Within r2SCAN+rVV10, amorphous Zr72Si28 oxide (remark: a learned potential made the glass) is found to have a harmonic specific heat at 500 K of 0.612 J/(g K) and a harmonic specific heat at 600 K of 0.637 J/(g K). Within r2SCAN+rVV10, amorphous Hf85Si15 oxynitride with 42% N (remark: a learned potential made the glass) is found to have a harmonic specific heat at 100 K of 0.114 J/(g K), a harmonic specific heat at 150 K of 0.166 J/(g K), a harmonic specific heat at 200 K of 0.208 J/(g K), a harmonic specific heat at 250 K of 0.241 J/(g K), a harmonic specific heat at 300 K of 0.266 J/(g K) and a harmonic specific heat at 400 K of 0.300 J/(g K). Within r2SCAN+rVV10, amorphous Ge–Sb–Te–Se (39 at.% Ge, 19 at.% Sb, 22 at.% Te and 20 at.% Se) (remark: a learned potential made the glass) is found to have a harmonic specific heat at 100 K of 0.196 J/(g K), a harmonic specific heat at 150 K of 0.227 J/(g K), a harmonic specific heat at 200 K of 0.241 J/(g K), a harmonic specific heat at 250 K of 0.248 J/(g K), a harmonic specific heat at 300 K of 0.252 J/(g K) and a harmonic specific heat at 400 K of 0.256 J/(g K). Within r2SCAN+rVV10, amorphous silicon-carbon (44 at.% Si and 56 at.% C, 2.352 g/cc) (remark: a learned potential made the glass) is found to have a harmonic specific heat at 100 K of 0.178 J/(g K), a harmonic specific heat at 150 K of 0.355 J/(g K), a harmonic specific heat at 200 K of 0.521 J/(g K), a harmonic specific heat at 250 K of 0.662 J/(g K), a harmonic specific heat at 300 K of 0.777 J/(g K) and a harmonic specific heat at 400 K of 0.941 J/(g K). Within r2SCAN+rVV10, amorphous Si0.54Al0.33Ca0.13Ox (remark: a learned potential made the glass; the cells have voids) is found to have a harmonic specific heat at 100 K of 0.271 J/(g K), a harmonic specific heat at 150 K of 0.426 J/(g K), a harmonic specific heat at 200 K of 0.554 J/(g K), a harmonic specific heat at 250 K of 0.660 J/(g K), a harmonic specific heat at 300 K of 0.748 J/(g K) and a harmonic specific heat at 400 K of 0.877 J/(g K). Within r2SCAN+rVV10, amorphous Al-Sc-O-N (cation ratio Al:Sc = 80:20, N/(N+O) = 0.35) (remark: a learned potential made the glass) is found to have a harmonic specific heat at 100 K of 0.213 J/(g K), a harmonic specific heat at 150 K of 0.381 J/(g K), a harmonic specific heat at 200 K of 0.529 J/(g K), a harmonic specific heat at 250 K of 0.650 J/(g K), a harmonic specific heat at 300 K of 0.745 J/(g K) and a harmonic specific heat at 400 K of 0.874 J/(g K). amorphous Al0.59Li0.34Si0.07Ox was studied in r2SCAN+rVV10 (remark: a learned potential made the glass), where its harmonic specific heat at 500 K equals 1.16 J/(g K) and its harmonic specific heat at 600 K equals 1.22 J/(g K). amorphous Si0.59Na0.33B0.08Ox was studied in r2SCAN+rVV10 (remark: a learned potential made the glass), where its harmonic specific heat at 100 K equals 0.342 J/(g K), its harmonic specific heat at 150 K equals 0.502 J/(g K), its harmonic specific heat at 200 K equals 0.627 J/(g K), its harmonic specific heat at 250 K equals 0.729 J/(g K), its harmonic specific heat at 300 K equals 0.813 J/(g K) and its harmonic specific heat at 400 K equals 0.939 J/(g K). amorphous indium tin oxide (In0.74Sn0.26O1.63) was studied in r2SCAN+rVV10 (remark: a learned potential made the glass), where its harmonic specific heat at 100 K equals 0.163 J/(g K), its harmonic specific heat at 150 K equals 0.236 J/(g K), its harmonic specific heat at 200 K equals 0.292 J/(g K), its harmonic specific heat at 250 K equals 0.333 J/(g K), its harmonic specific heat at 300 K equals 0.363 J/(g K) and its harmonic specific heat at 400 K equals 0.399 J/(g K). Within r²SCAN, amorphous Zr–Ta–Ni (59 at.% Zr, 34 at.% Ta and 7 at.% Ni) (remark: a learned potential made the glass) is found to have a harmonic specific heat at 100 K of 0.157 J/(g K), a harmonic specific heat at 150 K of 0.182 J/(g K), a harmonic specific heat at 200 K of 0.193 J/(g K), a harmonic specific heat at 250 K of 0.199 J/(g K), a harmonic specific heat at 300 K of 0.202 J/(g K) and a harmonic specific heat at 400 K of 0.205 J/(g K). amorphous Ge–Sb–Se (14 at.% Ge, 20 at.% Sb and 66 at.% Se) was studied in r2SCAN+rVV10 (remark: a learned potential made the glass), where its harmonic specific heat at 500 K equals 0.283 J/(g K) and its harmonic specific heat at 600 K equals 0.284 J/(g K). amorphous palladium-copper-nickel-phosphorus (40 at.% Pd, 20 at.% Cu, 20 at.% Ni and 20 at.% P) was studied in r²SCAN (remark: a learned potential made the glass), where its harmonic specific heat at 100 K equals 0.209 J/(g K), its harmonic specific heat at 150 K equals 0.263 J/(g K), its harmonic specific heat at 200 K equals 0.291 J/(g K), its harmonic specific heat at 250 K equals 0.306 J/(g K), its harmonic specific heat at 300 K equals 0.316 J/(g K) and its harmonic specific heat at 400 K equals 0.326 J/(g K). Within r²SCAN, amorphous Co79P11Nb10 (remark: a learned potential made the glass) is found to have a harmonic specific heat at 100 K of 0.228 J/(g K), a harmonic specific heat at 150 K of 0.307 J/(g K), a harmonic specific heat at 200 K of 0.348 J/(g K), a harmonic specific heat at 250 K of 0.371 J/(g K), a harmonic specific heat at 300 K of 0.385 J/(g K) and a harmonic specific heat at 400 K of 0.400 J/(g K). amorphous Hf68Zr17Al10Si5 oxynitride with 20% N was studied in r2SCAN+rVV10 (remark: a learned potential made the glass), where its harmonic specific heat at 100 K equals 0.123 J/(g K), its harmonic specific heat at 150 K equals 0.185 J/(g K), its harmonic specific heat at 200 K equals 0.235 J/(g K), its harmonic specific heat at 250 K equals 0.274 J/(g K), its harmonic specific heat at 300 K equals 0.303 J/(g K) and its harmonic specific heat at 400 K equals 0.340 J/(g K). Within r2SCAN+rVV10, amorphous Hf56Si26La18 oxide (remark: a learned potential made the glass) is found to have a harmonic specific heat at 100 K of 0.139 J/(g K), a harmonic specific heat at 150 K of 0.204 J/(g K), a harmonic specific heat at 200 K of 0.255 J/(g K), a harmonic specific heat at 250 K of 0.294 J/(g K), a harmonic specific heat at 300 K of 0.324 J/(g K) and a harmonic specific heat at 400 K of 0.364 J/(g K). Within r2SCAN+rVV10, amorphous Ta0.5Bi0.3Ti0.2Ox (remark: a learned potential made the glass) is found to have a harmonic specific heat at 100 K of 0.136 J/(g K), a harmonic specific heat at 150 K of 0.195 J/(g K), a harmonic specific heat at 200 K of 0.240 J/(g K), a harmonic specific heat at 250 K of 0.274 J/(g K), a harmonic specific heat at 300 K of 0.299 J/(g K) and a harmonic specific heat at 400 K of 0.332 J/(g K).